DFT results

formula; symmetry; method; result
Sn₄SeTe₃; R-3m; LDA; "unit cell volume (hexagonal axes, 24 atoms) 699.8 Å³; volume per atom 29.16 Å³"
Pd4In3Sn2Sb; P3m1; OFR2; "unit cell volume (10 atoms) 209.3 Å³; volume per atom 20.93 Å³"
Pt; Fm-3m; PBEsol; "volume of the conventional unit cell (4 atoms) 60.06 Å³; volume per atom 15.02 Å³"
YPbF₇; P2₁; r²SCAN; unit-cell volume (18 atoms) 279.5 Å³
Pt₄Ni₃Co; P1; EAM (force field); unit-cell volume (Z = 1) 101.4 Å³
ScCo3B2; P6/mmm; r²SCAN; conventional cell volume (6 atoms) 60.54 Å³
Li5PO; P4/mmm; vdW-DF3-opt2; unit cell volume (Z = 1) 77.68 Å³
HfMnCoSn; F-43m; PBEsol; unit-cell volume (16 atoms) 233.8 Å³
Ba6Ag5Sn; Immm; r²SCAN; "unit cell volume 837.8 Å³; number of atoms in the cell 24"
InW₂C; P6₃/mmc; PET-OMat-S (machine-learned potential); volume of the conventional unit cell (8 atoms) 119.6 Å³
SnCs₂Te₄; Pnma; r²SCAN+rVV10; "unit cell volume 1162 Å³; number of atoms in the cell 28; volume per atom 41.51 Å³"
Pt₄VBa₃; I-43m; r²SCAN; "unit cell volume 422.6 Å³; number of atoms in the cell 16; volume per atom 26.41 Å³"
alpha-sodium azide; -; r²SCAN; "volume of the conventional unit cell 111.9 Å³; number of formula units Z 2"
PdTe₂ (palladium ditelluride); P-3m1; LDA; "conventional cell volume 70.59 Å³; number of atoms in the cell 3"
Ti₂RuO₆; P312; PET-OMat-S (machine-learned potential); "conventional cell volume (9 atoms) 95.20 Å³; volume per atom 10.58 Å³"
ZnMgSrSi₂; I-4m2; HSE06; "volume of the unit cell 208.3 Å³; number of formula units Z 2"
TeSe₃O₈; C2; r²SCAN; "volume of the unit cell (24 atoms) 343.2 Å³; volume per atom 14.30 Å³"
Sn₅AlK; Cmc2₁; PBE; cell volume V (Z = 4) 915.9 Å³
cubic strontium stannate; Pm-3m; MACE-MPA-0 (machine-learned potential); "cell volume V 69.38 Å³; number of formula units Z 1; volume per atom 13.88 Å³"
AuPtPd₄; P4/mmm; r²SCAN; conventional cell volume (Z = 1) 92.46 Å³
Ti₂SrCaO₆; Pmm2; SevenNet-0 (machine-learned potential); "unit cell volume 122.6 Å³; number of formula units Z 1; volume per atom 12.26 Å³"
AlCdCuSe₃; Cm; r²SCAN; unit-cell volume (Z = 2) 286.1 Å³
Pt6ZnSb; P4/mmm; r²SCAN; "unit-cell volume 125.4 Å³; number of formula units Z 1"
Al₁₂Pt₆Sr; R-3m; r²SCAN; "cell volume V (hexagonal axes) 979.3 Å³; number of formula units Z 3"
AlZnTa; Imma; PBE; volume of the unit cell (Z = 4) 183.0 Å³
Ti₃MgC₂N₂; R-3m; r²SCAN; "volume of the unit cell (hexagonal axes) 239.0 Å³; number of formula units Z 3"
Ca4HgPb2; R-3m; r²SCAN; "conventional cell volume (hexagonal axes) 673.4 Å³; number of formula units Z 3"
TaPtAl; F-43m; LDA; "unit cell volume 212.0 Å³; number of formula units Z 4; volume per atom 17.66 Å³"
ZnSbCl₇; P-1; r²SCAN+rVV10; "unit cell volume 473.8 Å³; number of formula units Z 2"
GaAuTi₂; P4/mmm; r²SCAN; "unit-cell volume 65.08 Å³; number of atoms in the cell 4"
Ta₂NbV₂C₅; Immm; PBEsol; "unit-cell volume 204.4 Å³; number of atoms in the cell 20"
Ta₂Mg₂O₇; Fd-3m; SCAN; unit cell volume (88 atoms) 1049 Å³